| crystal | space group | functional | ρλ along the worst axis [×10⁻¹⁶ Ω m²] |
|---|---|---|---|
| Pt$_{6}$TiSc$_{5}$ | Immm | r2SCAN meta-GGA | 13.3 |